First-principles data

formula & symmetry & theory & result \\
\hline
GeSi9 & Cm & PET-OMat-S (machine-learned potential) & unit cell volume 414.0 Å³; number of formula units Z 2 \\
FeI2 & C2/m & r²SCAN+U & unit-cell volume 206.5 Å³; number of atoms in the cell 6 \\